First-principles data

We ran r2SCAN+rVV10 on In2SnTe4 [P-42m] and found that its formation energy from the elements is -0.25 eV atom⁻¹.
We ran r2SCAN+rVV10 on WSSe on WSe2 and found that its interfacial binding energy (Eb) is 17.70 meV/Å², its d_interlayer is 3.548 Å and its interfacial dipole is -0.007 eV.
We ran r2SCAN+U on trigonal SrCoPuO6 [No. 163] and found that its ⟨V_Bader⟩(Sr) is 17.6 Å3, its ⟨V_Bader⟩(Co) is 7.2 Å3, its ⟨V_Bader⟩(Pu) is 13.1 Å3 and its ⟨V_Bader⟩(O) is 14.5 Å3.
We ran DFT-r2SCAN on Sn 3d core electrons in tetragonal Ca7Ni4Sn13 [No. 83] (reference: white tin, in space group 141) and found that its XPS binding energy referenced to EF is 484.67 eV, its XPS chemical shift is -0.23 eV, its initial-state BE shift is -0.29 eV and its core-level shift due to final-state effects is 0.06 eV.
When monoclinic Na2InPuTe4 [No. 10] is calculated with r2SCAN+rVV10, the maximum ρλ over the transport axes is 957 ×10⁻¹⁶ Ω m².
We ran DFT-r2SCAN on tetragonal RhPt2Zn [No. 123] and found that its unscreened intraband plasma energy is 6.46 eV, its lowest principal unscreened plasma frequency is 6.12 eV, its plasmonic quality factor −ε1/ε2 at 633 nm is 0.98, its solar absorptance αs (opaque) is 27 %, its T_lum (film thickness 10 nm) is 21 % and its bandwidth of hyperbolic dispersion is 0.00 eV.
When monoclinic CsMgInBr2Cl4 [No. 5] is calculated with DFT-r2SCAN, the mass density is 3.108 g/cm^3, the mean nearest-neighbour distance is 2.645 Å, the unit-cell parameter a is 6.785 Å, the b-axis length is 11.33 Å, the c lattice constant is 7.999 Å and the lattice angle β of the conventional cell is 94.33 °.
When orthorhombic Rb2Pt(CN)4 (rubidium tetracyanoplatinate) [No. 74] is calculated with DD-r2SCANH with spin-orbit coupling, the difference between the lowest direct and fundamental band gaps (E_dir − Eg) in DD-r2SCANH is 0.00 eV.